Calculated properties

With r2SCAN, we obtain for the Hᵢ-Cd_In associate in zinc-blende InP (F4̄3m) a binding energy of the complex (energy cost of separating the pair) for Cd_In⁻ + Hᵢ⁺ -> (Cd_In-Hᵢ)⁰ of 0.81 eV. Calculations on ordered CdTe₀.₂₅S₀.₇₅ (R3m) with r2SCAN+rVV10 yield a G of 15 GPa and a Young's modulus of 42 GPa. With r2SCAN, we obtain for Zn₃Se₂S (Cc) a band gap pressure coefficient of 63.9 meV/GPa, a computed ∂E_g/∂(ln V) of -4.43 eV, a computed volume deformation potential of the minimum direct band gap of -4.43 eV and a bulk modulus −V(∂P/∂V) of 69.3 GPa. With r2SCAN, we obtain for Na₅Zr₂F₁₃ (C2/m) a frequency of the strongest IR mode of 459 1/cm, an integrated intensity of the strongest infrared absorption band of 893 km/mol, a combined IR intensity of all vibrational modes of 4807 km/mol and a highest LO frequency of the IR-active modes of 599 1/cm. Calculations on Sc3FeC4 (Immm) (no spin) with r2SCAN yield a crystallographic density D_x of 4.49 g/cm3, a cohesive energy (E_coh) of 6.37 eV atom⁻¹ and a D(E_F) of 0.385 per eV per atom. Calculations on Se_Zn in ordered Cd₀.₂₅Zn₀.₇₅Se (P4̄m2) (crystallographic site 1d, (x, y, z) = (0, 0, 0.5)) with r2SCAN+rVV10 with HSE06 band edges yield a number of unpaired electrons (q = +2) of 0.00, a number of unpaired electrons (q = +1) of 1, a number of unpaired electrons (q = 0) of 0.00, a number of unpaired electrons (q = -1) of 1 and a number of unpaired electrons (q = -2) of 0.00. Calculations on Mg₂Pd₂Pt₃ (C2/m) with r2SCAN yield a bulk elastic modulus of 164 GPa. Calculations on Sr₂CrPuO₆ (P1̄) with r2SCAN+U shifted to the HSE06 gap yield a computed optical absorption onset relative to E_g of 0.13 eV, a direct absorption onset at α = 10 μm⁻¹ of 2.80 eV, a direct absorption coefficient at 589 nm of 0.00 per μm and a theoretical maximum power conversion efficiency of a 0.5 μm thick solar cell from direct absorption of 9.6 %. Calculations on MnInGaO₄ (Imma) with r2SCAN+U and HSE06 yield a static dielectric constant of 11. With PBE0, we obtain for the Y_Hf-La_Hf associate in HfSiO₄ (I4₁/amd) a binding energy of the complex (energy cost of separating the pair) for La_Hf⁺ + Y_Hf⁻ -> (La_Hf-Y_Hf)⁰ of 0.19 eV, a binding energy of the complex (energy cost of separating the pair) for La_Hf⁰ + Y_Hf⁻ -> (La_Hf-Y_Hf)⁻ of 0.02 eV and a binding energy of the complex (energy cost of separating the pair) for La_Hf⁻ + Y_Hf⁻ -> (La_Hf-Y_Hf)²⁻ of -0.31 eV. Calculations on the Au(001)/TiO2-terminated cubic perovskite-type BaTiO₃(001) interface with r2SCAN+rVV10 with HSE06 band edges yield a φ_Bn of 0.34 eV. Calculations on a film of PtCoO₂(0001) on Si₂N₂O(100) with r2SCAN+rVV10 with HSE06 band edges (remark: this method failed a lab check: a barrier's change between two metals on one substrate) yield a φ_Bn of 4.44 eV and a φ_Bp of 2.21 eV.